crystal, space group, case, observed, theory, remark, result
SrSnP₂O₈, "C2/c, monoclinic", -, -, r2SCAN, -, principal EFG component V_zz at the Sr site -5.19 ×10²¹ V/m²; strontium electric field gradient (EFG) asymmetry parameter 0.51; abs(C_Q) for Sr 38.3 MHz; highest NQR transition frequency for Sr 6.24 MHz; principal EFG component V_zz at the Sn site -5.39 ×10²¹ V/m²; tin electric field gradient (EFG) asymmetry parameter 0.39
AlSrB₃O₇(221), "Cmme, orthorhombic", "half a layer of O termination above half a layer of O and BO, from the bulk band edges", -, HSE06, -, surface ionization potential (IP) 8.56 eV
Cs3BS3, P21/c, -, -, r2SCAN and r2SCAN+rVV10, -, wavenumber of the highest-lying longitudinal polar phonon 824 cm^-1
amorphous Ti0.7Hf0.3O1.45N0.36 on InGaSb2, -, -, -, r2SCAN with hybrid band edges, a learned potential made the glass; this method failed its lab check, CBM of the insulator relative to the semiconductor 1.281 eV; VBM of the semiconductor relative to the insulator 2.321 eV
hexagonal indium zinc sulfide, "P-3m1, trigonal", -, "ZnIn2S4 (phase not stated): band gap 2.99 eV (single crystal, 91 K)", HSE06, -, theoretical band-gap energy 1.01 eV
GaLaSe₃, "C2/m, monoclinic", -, -, r2SCAN+rVV10, -, "number of electrons in occupied 5d states per La atom 1.7; number of electrons in occupied 4f states per La atom 0.2; lanthanum 4f band centre (filled states only, valence band top at zero) -1.44 eV; number of electrons in occupied 4s states per Ga atom 1.0; gallium 4s band centre (filled states only, valence band top at zero) -7.31 eV; number of electrons in occupied 4p states per Ga atom 1.7"
TcTl₂I₂Cl₄, "C2/m, monoclinic", -, -, r2SCAN+rVV10 shifted to the HSE06 gap, -, n(0) 2.36; high-frequency dielectric constant 5.57; index of refraction n for 589 nm light 2.68; birefringence Δn at long wavelengths 0.118; birefringence at a wavelength of 589 nm 0.283; lowest photon energy with direct absorption coefficient α_dir ≥ 1 μm⁻¹ 2.29 eV
GaIn₄N₅, "P2₁, monoclinic", carriers: electrons, -, HSE06, -, "effective mass m* of electrons along the axis of smallest mass from the HSE06 hybrid functional 0.09 m₀; m_e* (HSE06, heaviest direction) 0.10 m₀; assured HSE06 electron DOS effective mass 0.09 m₀; N_v*K* (electrons, HSE06) 0.9; assured electron complexity factor (HSE06) 0.9; smallest HSE06 direct gap between the first and second conduction bands near the band edge 2.36 eV"
CuZn2AlTe4, I-42m, interstitial H, -, r2SCAN+rVV10 with HSE06 band edges, -, (1+/1−) thermodynamic transition level above the valence band edge 0.78 eV; (1+/1−) thermodynamic transition level below the conduction band edge 1.48 eV
Sc2TeSe, R-3m, -, -, r2SCAN, "metallic, and in good metals electrons carry most of the heat", electronic thermal conductivity LσT at room temperature (Wiedemann–Franz) 10 W/(m K); Pugh ratio (K/G) 2.08; longitudinal speed of sound 4.82 km s⁻¹; v_t 2.61 km s⁻¹; average sound speed v_avg 2.91 km s⁻¹; Debye temperature (Θ_D) 306 K; amorphous limit of the lattice thermal conductivity 0.69 W/(m K)
ZnAu₂Sr₂, "Immm, orthorhombic", -, -, r2SCAN, -, VLT (10 nm film) 45 %; width of the hyperbolic region 0.00 eV; interband ε_2 averaged over 800–2500 nm 37
ZrSiC₂, "P6₃mc, hexagonal", (0001)-plane biaxial strain: -1.5%, -, LDA, -, theoretical band-gap energy 0.73 eV
AgPt₄Sr₂As₃, "P-4m2, tetragonal", -, -, r2SCAN, -, product of resistivity and electron mean free path along the least favourable axis 23.5 ×10⁻¹⁶ Ω m²
ZrAg₂F₇, "C2/c, monoclinic", -, -, r2SCAN, -, average volume per atom 12.0 Å³ per atom
Au4Si, I-42m, -, -, r2SCAN, -, elastic stiffness constant C11 133 GPa; elastic stiffness constant C12 97.4 GPa; elastic stiffness constant C13 122 GPa; elastic stiffness constant C33 234 GPa; elastic stiffness constant C44 45.5 GPa; elastic stiffness constant C66 11.9 GPa
TaPd, P4/mmm, "(110) surface, 3.9 Å film", -, LDA, -, average DOS within approximately ±0.2 eV of the Fermi level 1.063 states/eV per atom
TlCr3O8, C2/m, -, -, r2SCAN+U shifted to the HSE06 gap, -, RI at 589 nm (41° from the c axis) 2.29; real part of the refractive index at 589 nm with the electric field 46° off the a axis 2.35; index of refraction at 4° to the b-axis for a wavelength of 589 nm 2.41
GaYS₃, "Ama2, orthorhombic", -, -, r2SCAN+rVV10, elastically unstable, elastic stiffness constant C44 -6.4 GPa; elastic stiffness constant C55 29.0 GPa; elastic stiffness constant C66 13.6 GPa
SnIr₂Si₂, "I4/mmm, tetragonal", -, -, r2SCAN+rVV10, -, shear modulus G 73 GPa; Young's modulus E 191 GPa
PdIrZr₄, "Cmmm, orthorhombic", Mössbauer signal from 193Ir nuclei, -, r2SCAN, -, chemical isomer shift of Ir relative to iridium metal 2.09 mm/s
RbNa2AuO2, Pnnm, -, -, HSE06, -, "theoretical smallest direct band-gap energy E_g,dir 3.49 eV; theoretical band gap in the presence of spin-orbit coupling 3.26 eV; theoretical E_g^dir (with SOC) 3.26 eV"
Sn₃GaPd₄Y₂, "P-4m2, tetragonal", -, -, r2SCAN, -, elastic stiffness constant C11 137 GPa; elastic stiffness constant C12 79.9 GPa; elastic stiffness constant C13 105 GPa; elastic stiffness constant C33 149 GPa; elastic stiffness constant C44 24.8 GPa; elastic stiffness constant C66 24.1 GPa
alpha′-digallium trisulfide, "Cc, monoclinic", -, -, r2SCAN, -, electron Fröhlich coupling constant 0.719; stabilisation energy of the electron polaron 26 meV; electron polaron effective mass 0.31 m₀; α_h 1.50; binding energy E_pol of a hole polaron 57 meV; effective LO phonon energy ħω_LO 36 meV
KLi₃FeC₆O₁₂, "C2/c, monoclinic", -, -, r2SCAN+U, -, elastic stiffness constant C11 49.4 GPa; elastic stiffness constant C12 30.3 GPa; elastic stiffness constant C13 32.7 GPa; elastic stiffness constant C22 53.9 GPa; elastic stiffness constant C23 32.9 GPa; elastic stiffness constant C33 48.1 GPa
PdNb₂Te₄, "C2/m, monoclinic", -, -, r2SCAN, -, shear modulus G 26.8 GPa; Young's modulus E 71.7 GPa; Poisson's ratio σ 0.34; density 7.91 g/cm³; B 72.3 GPa; universal anisotropy index A^U 1.6
NiFeAs, "P-62m, hexagonal", -, -, PBEsol, not the ground state, elastic stiffness coefficient c33 248.6 GPa; elastic stiffness coefficient c44 82.72 GPa; largest local spin magnetic moment μ_spin 1.540 μ_B; Poisson's ratio from the Hill-averaged bulk and shear moduli 0.347; polycrystalline longitudinal sound velocity 5.580 km s⁻¹; isotropic aggregate V_S 2.699 km s⁻¹
U₂NaO₂Br₆, "Immm, orthorhombic", -, -, r2SCAN+rVV10 shifted to the HSE06 gap, -, theoretical optical absorption onset relative to E_g 0.00 eV; lowest photon energy with direct absorption coefficient α_dir ≥ 10 μm⁻¹ 1.42 eV
Ti₂YLiO₆, "R3, rhombohedral", -, -, SevenNet-l3i5 (machine-learned potential), -, average volume per atom 11.3 Å³ per atom
V₂CaBa₂Si₄O₁₄, "P1, triclinic", -, -, r2SCAN+U, -, hole effective mass at 17° from the a axis 18 m₀; effective hole mass at 17 degrees from the direction perpendicular to the a–c plane 31 m₀
iron(III) vanadate (FeVO₄), "I-4, tetragonal", -, -, r2SCAN+U shifted to the HSE06 gap, -, "lowest photon energy with direct absorption coefficient α_dir ≥ 1 μm⁻¹ 3.91 eV; theoretical optical absorption onset relative to E_g 0.00 eV; lowest photon energy with direct absorption coefficient α_dir ≥ 10 μm⁻¹ 3.99 eV; 589 nm absorption coefficient due to k-conserving transitions 0.00 per μm; ideal solar cell efficiency η (thickness L = 0.5 μm, direct absorption) 0.1 %"
GeAs₄Se₇, "P-3m1, trigonal", -, -, r2SCAN+rVV10, -, E_f -0.11 eV per atom
cubic lutetium(III) oxide, -, Lu self-interstitial (Luᵢ), -, HSE06, further charges may be stable, full width at half maximum of the emission band at room temperature for hole capture at charge +2 0.60 eV